First-principles data

compound	space group	functional	average Bader volume of Ni [Å³]	average Bader volume of Ag [Å³]	average Bader volume of Sb [Å³]
NiAgSb₆	C2/m	r²SCAN+rVV10	14.4	20.8	29.0